[learned potential, on a structure that it relaxed and DFT didn't] tetragonal BaMnCuAs2 (barium manganese copper arsenide) [I-4m2, No. 119], (001) facet, slab: large: adsorption energy of O by a learned potential, on a structure that it relaxed and DFT didn't = 0.222 eV